{"formula": "CrIn2CsF6", "sg": "Pnnm", "xc": "HSE06", "largest absolute integrated magnetization in any Cr atomic sphere [μ_B]": 2.45}
{"formula": "monolayer Bi2Se3 on Ti2CCl2", "xc": "r2SCAN+rVV10", "unrelaxed work of separation W_sep [J m-2]": 0.247, "monolayer–substrate separation [Å]": 3.37, "work function Φ of the contact [eV]": 4.45, "E_vac(with sheet) − E_vac(without sheet) [eV]": 0.347}
{"formula": "WTi4", "sg": "P2_1/m", "xc": "r2SCAN", "resistivity–mean free path product along the worst axis [×10⁻¹⁶ Ω m²]": 19.9}
{"formula": "VCa2O4", "sg": "P2_1/c", "xc": "r2SCAN+U", "electron effective mass along the b axis [m_e]": 5.3, "electron m* at 2° relative to the a axis [m_e]": 9.2}
{"formula": "ZnNiRhSc", "sg": "F-43m", "xc": "WC", "remark": "doubtful: the average over energy may be far from the value at the Fermi level itself, and can even change the other way", "N(E) within ~0.2 eV of EF [states/eV per atom]": 0.545}
{"formula": "Cs3SbCl2F6", "sg": "C2/m", "xc": "r2SCAN", "E above hull [meV atom⁻¹]": 56, "cohesive energy per atom [eV atom⁻¹]": 3.60, "crystal density [g/cm3]": 3.29, "formation enthalpy with spin-orbit coupling [eV atom⁻¹]": -2.557}
{"formula": "GaIn2MgSr", "sg": "I-4m2", "xc": "r2SCAN", "formation energy per atom [eV atom⁻¹]": -0.4}
{"formula": "CeO2(110) [Fm-3m] on top of AlP(110) [F-43m]", "xc": "r2SCAN+rVV10", "ideal work of separation (W_sep) [J m-2]": 2.03, "shortest interatomic distance across the interface [Å]": 1.78, "interfacial dipole [eV]": -2.55}
{"formula": "Ga6La12C", "sg": "R-3", "xc": "r2SCAN", "formation energy per atom [eV atom⁻¹]": -0.4}
{"formula": "SbBrCl3", "sg": "P1", "xc": "G0W0@r2SCAN (with r2SCAN's spin-orbit coupling added)", "calculated direct bandgap Eg,dir (G0W0 with SOC) [eV]": 2.98, "calculated G₀W₀+SOC gap difference Eg(direct) − Eg(fundamental) [eV]": 0.08}
{"formula": "InBiO4", "sg": "Cmmm", "xc": "HSE06", "calculated electronic band gap [eV]": 0.8}
{"formula": "PdSiTe3", "sg": "C2/m", "xc": "r2SCAN+rVV10 shifted to the HSE06 gap", "calculated absorption edge offset above Eg [eV]": 0.24, "absorption threshold for vertical transitions at α = 10 μm⁻¹ [eV]": 1.92, "absorption coefficient at 589 nm from direct transitions [per μm]": 24, "ideal solar cell efficiency for a 0.5 μm thick absorber with direct absorption only [%]": 26.0}
{"formula": "ordered GeSe0.25Te0.75", "sg": "Pmc2_1", "case": "+3% isotropic strain within the (001) plane", "xc": "TM", "calculated direct gap Eg,dir [eV]": 0.624}
{"formula": "GaAl3As2Bi2", "sg": "P3m1", "case": "on the lattice of GaAl3As2Sb2", "xc": "PBEsol", "lowest optical phonon frequency at Γ (imaginary shown as negative) [cm-1]": 25.52}
{"formula": "ordered Ge0.5Sn0.5HfC", "sg": "I-4m2", "xc": "PET-MAD-S 1.6 (machine-learned potential)", "remark": "doubtful: it relaxed to a cell whose proportions differ from the given one's by over 8%", "elastic stiffness c11 [GPa]": 158.7, "elastic stiffness c12 [GPa]": 62.36, "elastic stiffness c13 [GPa]": 100.8, "elastic stiffness c33 [GPa]": 217.1, "elastic stiffness c44 [GPa]": -151.3}
{"formula": "Al7Ga24BiN32", "sg": "P1", "case": "NSP calculation", "xc": "r2SCANh", "formation energy per atom [eV atom⁻¹]": -0.8}
{"formula": "TaMoN/SiGe(110) metal-semiconductor junction", "xc": "r2SCAN", "interfacial energy σ [J m-2]": 0.44}
{"formula": "Ni3BaP7", "sg": "R3m", "case": "NSP calculation", "xc": "r2SCAN", "average volume per atom [Å³ per atom]": 19}
{"formula": "ScBr3 (scandium tribromide)", "sg": "R-3", "xc": "r2SCAN + spin-orbit coupling", "SOC-induced valence-band spin splitting [meV]": 0.00, "valence-band spin-splitting coefficient α [eV Å]": 0.00, "spin splitting of the conduction band [meV]": 0.00, "SOC-induced spin-splitting parameter α (conduction band) [eV Å]": 0.00}
{"formula": "Ba6AsSe3S2", "sg": "C2/m", "xc": "r2SCAN+rVV10", "pressure derivative of the band gap [meV/GPa]": -11.4, "calculated volumetric deformation potential of the energy gap [eV]": 0.46, "calculated slope of the minimum direct gap vs. ln(V/V0) [eV]": 0.45, "logarithmic volume derivative of the magnetic moment": 0.12, "bulk modulus of elasticity [GPa]": 40.6}
{"formula": "stannite CuZn2GaSe4", "sg": "I-42m", "case": "electrons", "xc": "HSE06 + spin-orbit coupling", "maximum power factor per unit relaxation time (PF/τ) at 300 K [×10¹⁰ W/(m K² s)]": 1.4, "maximum power factor per unit relaxation time (PF/τ) at 600 K [×10¹⁰ W/(m K² s)]": 3.9, "maximum power factor per unit relaxation time (PF/τ) at 900 K [×10¹⁰ W/(m K² s)]": 6.9}
{"formula": "TaFeTe4", "sg": "Pmn2_1", "xc": "r2SCAN+rVV10", "minimum Fe–Te interatomic distance [Å]": 2.62, "minimum Ta–Te interatomic distance [Å]": 2.67}
{"formula": "PdMnGe", "sg": "Pnma", "xc": "r2SCAN", "remark": "not an altermagnet", "spin polarisation of the current along its most favourable direction [%]": 0.00, "maximum altermagnetic splitting ΔE_max [eV]": 0.00, "average altermagnetic spin splitting [eV]": 0.000}
{"formula": "LaCrMoO6", "sg": "P-31c", "xc": "r2SCAN+U", "E above hull [meV atom⁻¹]": 51, "crystal density [g/cm3]": 5.37}
{"formula": "Pd5LaCaP2", "sg": "P4/mmm", "xc": "r2SCAN", "free-carrier plasma energy without interband screening [eV]": 3.12, "lowest unscreened intraband plasma energy over electric-field directions [eV]": 2.29, "lowest-energy plasmon [eV]": 12.68, "plasmonic quality factor −ε1/ε2 at 633 nm": 0.21, "solar absorptance of an opaque sample [%]": 43, "visible transmittance T_vis at a film thickness of 10 nm [%]": 27}
{"formula": "Au5W", "sg": "Cmmm", "xc": "PBEsol", "remark": "without LO-TO splitting", "highest Γ-point phonon frequency [cm-1]": 153}
{"formula": "Cd3PrP3(21-30) surface", "sg": "P6_3/mmc", "xc": "r2SCAN", "surface energy γ [J m-2]": 0.7}
{"formula": "SnMgCu2Te4(100) surface", "sg": "P-42m", "case": "top layer a half layer of CuSn, then 2 Te", "xc": "r2SCAN+rVV10", "Cu surface-atom displacement along the outward normal, referenced to the slab center [Å]": -2.21, "Sn surface-atom displacement along the outward normal, referenced to the slab center [Å]": -0.83}
{"formula": "AgSeF6", "sg": "Fm-3m", "case": "on the lattice of AgTeF6", "xc": "r2SCAN", "lowest optical phonon frequency at Γ (imaginary shown as negative) [cm-1]": 70.39}
{"formula": "FeRuZrGe", "sg": "F-43m", "xc": "HSE06", "calculated electronic band gap [eV]": 1.4}
{"formula": "Zn4Ni2Ti5", "sg": "Pbam", "xc": "r2SCAN", "net magnetic moment μ [μB/atom]": 0.2}
{"formula": "Ti2Sr2Sb2OF2", "sg": "I4/mmm", "case": "+1.5% isotropic strain within the (001) plane", "xc": "PBEsol", "lowest optical phonon frequency at Γ (imaginary shown as negative) [cm-1]": 76.77}